According to r²SCAN+rVV10 with HSE06 band edges, SnS on In2Se3-tet has an electron barrier from the lower sheet into the upper of 1.00 eV.
At the r2SCAN level, amorphous Zn0.77Al0.16Sn0.07O1.15 (remark: a learned potential made the glass) shows a static dielectric constant of 12.553.
According to PET-OMAD-S (machine-learned potential), Cd3Sn2SeTe4 in I4mm has a volume of 28 Å³ per atom.
At the PET-MAD-S 1.6 (machine-learned potential) level, monoclinic ordered ZnSe0.75Te0.25 in No. 8 shows a lowest optical phonon at the zone centre (negative if imaginary) of 51.53 cm⁻¹.
According to r²SCAN+U shifted to the HSE06 gap, CaV4O9 in P4/n has a refractive index at 589 nm (across c) of 1.93 and a refractive index at 589 nm (along c) of 2.20.
According to r²SCAN+U shifted to the HSE06 gap, orthorhombic Na2CaVO(PO4)2 in No. 62 has a refractive index at 589 nm (along a) of 1.71, a refractive index at 589 nm (along b) of 1.68 and a refractive index at 589 nm (along c) of 1.77.
At the r2SCAN level, SrAgZn in C2/m shows a states at the Fermi level per eV per atom of its element (Sr 4d) of 0.77, a states at the Fermi level per eV per atom of its element (Ag 4d) of 0.032 and a states at the Fermi level per eV per atom of its element (Zn 3d) of 0.005.
At the r2SCAN level, tetragonal Nb2RuB2 in No. 128 shows a quadrupole coupling size (Ru) of 29.1 MHz, a highest NQR line (Ru) of 8.74 MHz, a field gradient Vzz (B) of -0.30 ×10²¹ V/m², a field gradient's asymmetry (B) of 0.14, a quadrupole coupling size (B) of 0.290 MHz and a highest NQR line (B) of 0.146 MHz.
At the r2SCAN level, monoclinic TlPaVO5 in No. 15 shows an effective density of valence states at 300 K of 8.4e+19 per cm³, a distance to the next valence band of its spin of 0.10 eV and a distance to the valence top of the other spin of 2.56 eV.
According to r²SCAN with HSE06 band edges, O vacancy in CeHf3O8 in P-1 (site 2i at 0.07 0.98 0.62) (remark: further charges may be stable) has a zero phonon line (hole capture at charge +1) of 2.71 eV, a relaxation energy (hole capture at charge +1) of 0.33 eV, a mean phonon energy (hole capture at charge +1) of 72 meV, a lower bound on the Huang Rhys factor (hole capture at charge +1) of 4.6, a classical barrier to nonradiative capture (hole capture at charge +1) of 4.25 eV and an emission peak if radiative (hole capture at charge +1) of 2.38 eV.
According to r2SCAN, orthorhombic La3Pd2Au3 in No. 63 has a plasma frequency of 2.78 eV, a rms Fermi velocity of 3.74 ×10⁵ m/s, a resistivity times mean free path of 25.3 ×10⁻¹⁶ Ω m², a lowest plasma frequency of 1.93 eV, a highest plasma frequency of 3.52 eV and a resistivity times mean free path along best axis of 16.8 ×10⁻¹⁶ Ω m².
According to r2SCAN, a (001) slab of tetragonal Mg30CdZnO32 in No. 123 (Mg7CdO8 termination above Mg8O7, from the bulk band edges) has a surface ionization energy of 4.5 eV.